r2SCAN+rVV10 run on Yb2GeSe4 (P21/m) finished: plasma frequency = 0.84 eV, rms Fermi velocity = 1.07 ×10⁵ m/s, resistivity times mean free path = 136 ×10⁻¹⁶ Ω m², lowest plasma frequency = 0.42 eV, highest plasma frequency = 1.24 eV, resistivity times mean free path along best axis = 73.0 ×10⁻¹⁶ Ω m²
HSE06+D3 run on Cu2CdSnSeS3 (Cm) finished: volume = 21.3 Å³ per atom
r2SCAN+U+rVV10 run on KHg2MnBr8 (P-1) finished: magnetisation = 0.13 T
r2SCAN run on InGa7O12 (P-1) finished: bulk modulus = 174 GPa
r2SCAN run on La5Sc (Cmmm) finished: states at the Fermi level per eV per atom of its element (La 5d) = 0.92, states at the Fermi level per eV per atom of its element (La 4f) = 0.12, states at the Fermi level per eV per atom of its element (Sc 3d) = 1.09
r2SCAN run on spinel CuCo2Se4 finished: field gradient's asymmetry (Se) = 0.00
r2SCAN run on Mg3RhPd2 (P4/mmm), (110) facet, terminated by Mg3RhPd2 over Mg3RhPd2 finished: surface energy = 1.44 J/m²
PBEsol run on Sr3Ca3Ga4As8 (C2) (remark: doubtful) finished: mean electronic relative permittivity = 11.59, long-wavelength refractive index (mean over directions) = 3.405
r2SCAN run on simmonsite (Na2LiAlF6) finished: rms displacement along one axis at 298 K (Na) = 0.122 Å, rms displacement along one axis at 298 K (Li) = 0.120 Å, rms displacement along one axis at 298 K (Al) = 0.079 Å, rms displacement along one axis at 298 K (F) = 0.107 Å
r2SCAN with HSE06's shift run on amorphous Si90B10 oxide (remark: a learned potential made the glass) finished: calculated Tauc gap = 8.303 eV, refractive index at 633 nm = 1.453
r2SCAN run on MgPd7As2Te2 (I4/mmm) finished: states at Fermi level with spin-orbit coupling = 0.42 per eV per atom
r2SCAN run on YReBeB3 (Pbam) finished: bulk modulus = 202 GPa